FeMoSbO6 in P42nm was studied in r2SCAN+U shifted to the HSE06 gap, where its n∞ equals 2.41, its high-frequency relative permittivity equals 5.79, its real refractive index (589 nm) equals 2.75, its optical birefringence (λ → ∞) equals 0.039, its birefringence at a wavelength of 589 nm equals 0.206 and its E_onset (direct absorption, α = 1/μm) equals 2.00 eV. monoclinic ordered Sr₃SbAs₀.₅P₀.₅ in P2₁/c was studied in r2SCAN+rVV10 shifted to the HSE06 gap, where its n∞ equals 2.74, its high-frequency relative permittivity equals 7.49, its real refractive index (589 nm) equals 3.59, its optical birefringence (λ → ∞) equals 0.069, its birefringence at a wavelength of 589 nm equals 0.231 and its E_onset (direct absorption, α = 1/μm) equals 1.69 eV. monoclinic Rb₄H₂BrCl in P2/m was studied in r2SCAN+rVV10 shifted to the HSE06 gap, where its n∞ equals 1.59, its high-frequency relative permittivity equals 2.53, its real refractive index (589 nm) equals 1.62, its optical birefringence (λ → ∞) equals 0.006, its birefringence at a wavelength of 589 nm equals 0.006 and its Abbe value equals 27. Within r2SCAN shifted to the HSE06 gap, cubic spinel Zn₂GeO₄ is found to have a n∞ of 1.93, a high-frequency relative permittivity of 3.73, a real refractive index (589 nm) of 1.97, an Abbe value of 36, an E_onset (direct absorption, α = 1/μm) of 4.18 eV and a calculated absorption onset relative to the band gap of 0.71 eV. When Zn2GeO4 (R-3) is measured, the refractive index is 1.769 (at 589 nm, middle principal value). cubic Ca₆Si₂O in Fm-3m was studied in r2SCAN shifted to the HSE06 gap, where its n∞ equals 3.74, its high-frequency relative permittivity equals 14.0, its real refractive index (589 nm) equals 3.47, its E_onset (direct absorption, α = 1/μm) equals 0.80 eV, its calculated absorption onset relative to the band gap equals 0.07 eV and its E_onset (direct absorption, α = 10/μm) equals 1.25 eV. Within r2SCAN+U shifted to the HSE06 gap, triclinic CsK₂Fe₃P₄O₁₄Cl in P-1 is found to have a n∞ of 1.64, a high-frequency relative permittivity of 2.70, a real refractive index (589 nm) of 1.66, an optical birefringence (λ → ∞) of 0.031, a birefringence at a wavelength of 589 nm of 0.035 and an Abbe value of 55. Within r2SCAN shifted to the HSE06 gap, Cs3RbCd2Ge2 in Pm is found to have a n∞ of 3.13, a high-frequency relative permittivity of 9.79, a real refractive index (589 nm) of 3.41, an optical birefringence (λ → ∞) of 0.572, a birefringence at a wavelength of 589 nm of 0.953 and an E_onset (direct absorption, α = 1/μm) of 0.72 eV. Within r2SCAN shifted to the HSE06 gap, Ge5F12 in P21/c is found to have a n∞ of 1.63, a high-frequency relative permittivity of 2.66, a real refractive index (589 nm) of 1.66, an optical birefringence (λ → ∞) of 0.009, a birefringence at a wavelength of 589 nm of 0.010 and an Abbe value of 35. Within r2SCAN+rVV10 shifted to the HSE06 gap, monoclinic GaNaK₂Br₄ in P2/m is found to have a n∞ of 1.81, a high-frequency relative permittivity of 3.28, a real refractive index (589 nm) of 1.86, an optical birefringence (λ → ∞) of 0.021, a birefringence at a wavelength of 589 nm of 0.023 and an Abbe value of 21. C12H15N7O2 in P21/m was studied in r2SCAN+rVV10 shifted to the HSE06 gap, where its n∞ equals 1.78, its high-frequency relative permittivity equals 3.18, its real refractive index (589 nm) equals 1.83, its optical birefringence (λ → ∞) equals 0.451, its birefringence at a wavelength of 589 nm equals 0.516 and its Abbe value equals 21. monoclinic AlCd₂KF₈ in P2/m was studied in r2SCAN shifted to the HSE06 gap, where its n∞ equals 1.46, its high-frequency relative permittivity equals 2.13, its real refractive index (589 nm) equals 1.47, its optical birefringence (λ → ∞) equals 0.028, its birefringence at a wavelength of 589 nm equals 0.029 and its Abbe value equals 81. Within r2SCAN+U shifted to the HSE06 gap, monoclinic ZnFe₂P₂O₈ in C2/c is found to have a n∞ of 1.76, a high-frequency relative permittivity of 3.11, a real refractive index (589 nm) of 1.79, an optical birefringence (λ → ∞) of 0.005, a birefringence at a wavelength of 589 nm of 0.007 and an Abbe value of 46.